Task: estimate the Meep, on r2SCAN result for La₄As₃S (space group #65) (gap: HSE06).
Answer: best focus (BF) difference between two pitches on the photomask 5.8 nm and photomask dense-line image contrast 96.2 %